Calculated properties

* NiPdTe6 (R-3, rhombohedral): r2SCAN+rVV10 real relative permittivity (n² − k²) at 633 nm -16, imaginary dielectric function ε_2(633 nm) 28